Computed values

Q: What does r2SCAN+rVV10 give for C6H18Cl4MnN2 (P21/c, no. 14)?
A: The number of 2p electrons per nitrogen atom in filled states is 3.9, the occupied N 2p band center relative to the valence band maximum is -8.28 eV, the number of 1s electrons per hydrogen atom in filled states is 0.6, the occupied H 1s band center relative to the valence band maximum is -6.27 eV, the number of 3d electrons per manganese atom in filled states is 5.2 and the occupied Mn 3d band center relative to the valence band maximum is -1.94 eV.

Q: What does r2SCAN+rVV10 give for cubic Co2MnGa(100) on a rhombohedral NaInS2(10-14) substrate (remark: this method failed a lab check: work of separation)?
A: The work of interfacial separation is 1.94 J m⁻².

Q: What does r2SCAN meta-GGA give for CuPd4Sr2P3 (P-4m2, no. 115)?
A: The bulk modulus K is 108 GPa.

Q: What does r2SCAN+rVV10 give for NdRbTe2 (R-3m, no. 166) (remark: 4f moments left out)?
A: The net magnetization is 0.00 μB/atom.

Q: What does r2SCAN+U give for Ta2FeCa2O8 (C2/c, no. 15)?
A: The principal component of the electric field gradient at the calcium site is 4.19 ×10²¹ V/m², the η of the EFG at Ca is 0.87, the magnitude of the Ca quadrupole coupling constant is 4.13 MHz, the highest nuclear quadrupole resonance frequency of calcium is 0.813 MHz, the principal component of the electric field gradient at the iron site is 12.3 ×10²¹ V/m² and the η of the EFG at Fe is 0.18.

Task: estimate the r2SCAN meta-GGA result for Tl2AuMg3Gd3 (P-62m, no. 189).
Answer: cell volume per atom 24.9 Å3/atom

Task: estimate the DFT-LDA result for RhFe7Mn4Si4 (P-43m, no. 215).
Answer: net magnetization 0.81 μB/atom

Task: estimate the r2SCAN+rVV10 result for ZnHPO4·H2O (P-1).
Answer: E_exf 46.0 meV Å⁻², exfoliation energy E_exf 37 meV per atom, exfoliation energy without layer relaxation 63.9 meV Å⁻² and monolayer IP 6.05 eV

Task: estimate the r2SCAN+rVV10 result for InCs3S3 (C2/m, no. 12) (for T = 300 K).
Answer: κ_L along a in a single 100 nm grain 0.50 W m⁻¹ K⁻¹, κ_L along b in a single 100 nm grain 0.34 W m⁻¹ K⁻¹ and c-axis lattice thermal conductivity of a single 100 nm grain 0.52 W m⁻¹ K⁻¹

Q: What does r2SCAN meta-GGA give for Al3InAg4Sr2 (P-4m2, no. 115)?
A: The interband part of Im ε(ω) at a photon energy of 3 eV is 3.7 and the interband part of Im ε(ω) at a photon energy of 5 eV is 4.1.

Q: What does vdW-DF-C09 give for Zn2Cd2SSe3 (P3m1, no. 156)?
A: The theoretical E_gap is 0.87 eV.

Q: What does r2SCAN0 give for CaBa2O3 (P-3m1, no. 164)?
A: The theoretical E_gap is 4.67 eV.

Q: What does r2SCAN meta-GGA give for TaTiCa2N4 (P2/m, no. 10)?
A: The bare intraband plasma frequency ħω_p is 4.24 eV, the lowest principal unscreened plasma frequency is 3.92 eV, the lowest-energy plasmon is 1.39 eV, the interband threshold energy E_ib is 1.41 eV, the spectral width of the transmission window above the plasmon is 0.02 eV and the solar-weighted absorptance of an optically thick sample is 60 %.

Task: estimate the AM05 result for FeMo4W5 (P4/mmm, no. 123).
Answer: net magnetization 0.21 μB/atom

Q: What does r2SCANh give for Al3AsSb2 (P-4m2, no. 115)?
A: The theoretical minimum direct band gap is 1.589 eV.

Q: What does r2SCAN meta-GGA give for AlCo3Mn2 (Cmmm, no. 65) (remark: metallic, and in good metals electrons carry most of the heat)?
A: The bulk-to-shear modulus ratio is 1.58, the compressional wave velocity is 6.90 km s⁻¹, the transverse speed of sound is 4.04 km s⁻¹, the average sound speed v_avg is 4.48 km s⁻¹, the Debye characteristic temperature is 593 K and the amorphous limit of the lattice thermal conductivity is 1.6 W m⁻¹ K⁻¹.

Task: estimate the r2SCAN+rVV10 result for NpTe2 (P4/nmm, no. 129).
Answer: partial DOS of Np 6d states at E_F per eV and Np atom 0.081, partial DOS of Np 5f states at E_F per eV and Np atom 0.14, partial DOS of Te 5s states at E_F per eV and Te atom 0.009 and partial DOS of Te 5p states at E_F per eV and Te atom 0.17

Q: What does r2SCAN meta-GGA give for Ir9Ti2Sc (P4/mmm, no. 123)?
A: The number of 3d electrons per scandium atom in filled states is 2.0, the normalized first moment of the occupied Sc 3d projected density of states about E_F is -2.69 eV, the number of 3d electrons per titanium atom in filled states is 2.8, the normalized first moment of the occupied Ti 3d projected density of states about E_F is -2.59 eV, the number of 5d electrons per iridium atom in filled states is 7.9 and the normalized first moment of the occupied Ir 5d projected density of states about E_F is -3.17 eV.

Task: estimate the r2SCAN+U result for Pb2CoNpO8 (Cmmm).
Answer: formation energy relative to the convex hull 60 meV per atom and mass density 8.58 g/cm^3

Q: What does r2SCAN+rVV10 give for SnAc3N (Pm-3m, no. 221)?
A: The real part of the relative permittivity at 633 nm is 0.55 and the Im(ε) at 633 nm is 18.

Q: What does r2SCAN meta-GGA give for Pd4Ni3Fe2 (C2/m, no. 12)?
A: The net magnetization is 1.10 μB/atom.

Task: estimate the r2SCAN with spin–orbit coupling result for ZrIrBi (F-43m) (remark: The undoped crystal's own electrons and holes change the coefficient by 10 μV/K or more up to 10¹⁸ per cm³ at 600 K and up to 10¹⁹ at 900 K, and the second set's often at heavier doping and lower temperature too. Those values, of which some even have their sign reversed, hang on the gap, and on giving electrons and holes the same relaxation time. HSE06 gives these bands a gap of 0.77 eV).
Answer: Seebeck coefficient α at 300 K without doping -466 μV/K, Seebeck coefficient α at 600 K without doping -214 μV/K and Seebeck coefficient α at 900 K without doping -124 μV/K

Q: What does DFT (PBEsol) give for BaPtBiO6 (P312) (+1% uniaxial strain along [11-20], other dimensions held)?
A: The lowest ω_opt(Γ) (< 0 if imaginary) is 87.14 cm⁻¹.

Task: estimate the HSE06 hybrid DFT result for Nb2TiBi2Ba2O12 (R-3m, no. 166).
Answer: theoretical direct band gap 3.83 eV, theoretical band gap including spin-orbit coupling 3.66 eV, mass density 6.83 g/cm^3 and energy relative to the most stable decomposition products 49 meV per atom

Q: What does r2SCAN meta-GGA give for Zn16RhLa2 (R3m, no. 160)?
A: The density of electronic states at ε_F is 0.42 per eV per atom.

Q: What does r2SCAN+rVV10 give for Bi2Ni3Te2 (C2/m, no. 12)?
A: The N(E_F) including spin-orbit coupling is 0.58 per eV per atom.

Q: What does HSE06 hybrid DFT give for an O-for-Cl substitution (OCl) in CdSbS2Cl (Pnma, no. 62)?
A: The (3+/-) defect level above the top of the valence band is 0.63 eV and the (3+/-) defect level below the bottom of the conduction band is 1.78 eV.

Task: estimate the HSE06 hybrid DFT result for AlGa3P2Sb2 (P3m1, no. 156).
Answer: lowest ω_opt(Γ) (< 0 if imaginary) 44.04 cm⁻¹

Task: estimate the r2SCAN meta-GGA result for GaPdSc3 (Cmcm, no. 63).
Answer: number of electrons outside the atoms per formula unit 0.25

Task: estimate the r2SCAN meta-GGA result for Cu2Pd3Mn2 (C2/m, no. 12).
Answer: partial DOS of Mn 3d states at E_F per eV and Mn atom 0.23, partial DOS of Pd 4d states at E_F per eV and Pd atom 0.23 and partial DOS of Cu 3d states at E_F per eV and Cu atom 0.12

Task: estimate the r2SCAN+SOC result for PtVTi2 (P4/mmm, no. 123).
Answer: electronic density of states near the Fermi level (within about 0.2 eV) 0.878 states/eV per atom and average Fermi velocity 3.537 10⁵ m/s

Q: What does r2SCAN meta-GGA give for La4Ag3Zn (P4/mmm) (remark: metallic, and in good metals electrons carry most of the heat)?
A: The bulk-to-shear modulus ratio is 2.65, the compressional wave velocity is 3.35 km s⁻¹, the transverse speed of sound is 1.68 km s⁻¹, the average sound speed v_avg is 1.88 km s⁻¹, the Debye characteristic temperature is 186 K and the amorphous limit of the lattice thermal conductivity is 0.41 W m⁻¹ K⁻¹.